Calculations on Ti5RuIr4 (P4/mmm) with r2SCAN yield a ΔEf of -0.86 eV per atom.

With r2SCAN+U, we obtain for CsVO(PO4) (P212121, no. 19) an electron band mass of 21.00 m_e.

Calculations on Zr10Ga3Sb3 (P-62m, no. 189) with r2SCAN yield an electronic density of states at the Fermi level N(EF) of 0.47 per eV per atom.

With r2SCAN, we obtain for BaBiAlO4 (P21/m, no. 11) an energy above the convex hull of 86 meV per atom, a cohesive energy of the solid of 5.25 eV per atom, a D_calc of 5.91 g/cm3 and a formation energy per atom including spin-orbit coupling of -2.437 eV per atom.

Calculations on hole carriers in spinel ZnGa2O4 (Fd-3m, no. 227) with PBEsol on HSE06 bands (remark: The mobility isn't shown to be converged with the carriers' mesh of wavevectors; Its two meshes differ by a factor of 1.5 or more, so the mobility and what follows from it may be far off; The power factor isn't converged with the carriers' mesh of wavevectors) yield a drift mobility at 300 K of 9.7 cm²/Vs, a weighted carrier mobility at 300 K of 410 cm²/Vs, a carrier diffusion coefficient at 300 K of 0.25 cm²/s, a momentum relaxation time at 300 K of 11 fs, a conductivity effective mass at 300 K of 1.9 m_e and a total density-of-states effective mass at 300 K of 12 m_e.

With r2SCAN, we obtain for Cs2Th(AsO4)2 (I41/amd, no. 141) an absolute value of the nuclear quadrupole coupling constant of thorium of 547 MHz, a highest pure quadrupole resonance frequency of thorium of 164 MHz, a principal EFG component Vzz at the As site of 1.89 ×10²¹ V/m², an asymmetry parameter of the electric field gradient at As of 0.97, an absolute value of the nuclear quadrupole coupling constant of arsenic of 14.2 MHz and a highest pure quadrupole resonance frequency of arsenic of 8.13 MHz.

Calculations on Sr6HfO8 (Fm-3m, no. 225) with r2SCAN yield an average self-force constant of Sr of 127 N/m, an average self-force constant of Hf of 345 N/m and an average self-force constant of O of 125 N/m.

With r2SCAN, we obtain for V4SiC2P (P-6m2, no. 187) a P 3p PDOS per atom integrated over occupied states of 3.6 and a barycentre of the filled part of the P 3p band referenced to the Fermi energy of -4.64 eV.

Calculations on Y2NiRuO6 (P21/c, no. 14) with r2SCAN+U yield an electron effective mass along a direction 8° from [001] of 3.9 m_e, a mn* at 8° to the bc-plane normal of 8.5 m_e and a b-axis electron effective mass of 10 m_e.

With r2SCAN+rVV10, we obtain for YAsS4 (P-1, no. 2) a single-layer thickness (outermost atoms, center to center) of 5.33 angstrom, a bulk interlayer spacing of 6.80 angstrom and a closest atomic contact between neighboring layers of 3.54 angstrom.

With r2SCAN, we obtain for V2Co3Ga2 (R-3m, no. 166) a V 3d PDOS per atom integrated over occupied states of 3.9, a barycentre of the filled part of the V 3d band referenced to the Fermi energy of -2.44 eV, a Co 3d PDOS per atom integrated over occupied states of 7.9, a barycentre of the filled part of the Co 3d band referenced to the Fermi energy of -2.44 eV, a Ga 4s PDOS per atom integrated over occupied states of 1.1 and a barycentre of the filled part of the Ga 4s band referenced to the Fermi energy of -7.32 eV.

Calculations on L12 MnNi3 with the RPA on formation and cohesion (on r2SCAN's orbitals) yield a cohesive energy in the random-phase approximation of 3.98 eV per atom.